Computed values

Crystal	Symmetry	Method	Volume of the conventional unit cell (30 atoms) [Å³]	Volume per atom [Å³]
Rb3TlV2Cl9	C2/m	r2SCAN+U+rVV10	860.1	28.67